{"formula": "europium magnesium hydride (Eu6Mg7H26)", "sg": "C2/m, #12", "xc": "r2SCAN", "mean Bader basin volume (Eu) [Å³]": 19.9, "mean Bader basin volume (Mg) [Å³]": 5.6, "mean Bader basin volume (H) [Å³]": 10.9}
{"formula": "Ta-Rh-Pt compound TaRhPt2", "sg": "P4/mmm, #123", "xc": "PBEsol", "elastic constant C13 [GPa]": 222.1, "elastic constant C33 [GPa]": 436.1, "elastic constant C44 [GPa]": 173.4, "Drude plasma energy (mean over directions) [eV]": 2.805, "Drude plasma energy (in the basal plane) [eV]": 2.622, "Drude plasma energy (along c) [eV]": 3.139}
{"formula": "V2Si2O7", "sg": "Fd-3m, #227", "xc": "HSE06", "volume [Å³/atom]": 9}
{"formula": "4H-SiC channel with an a-Ba0.6Hf0.4O1.4 dielectric", "xc": "dielectric-dependent PBE0", "remark": "a learned potential made the glass", "calculated insulator gap [eV]": 5.235}